{"compound": "trigonal In6P3SbAs2", "space_group": "P31m", "method": "r2SCAN+rVV10", "unit cell volume (12 atoms) [Å³]": 332.9, "volume per atom [Å³]": 27.74}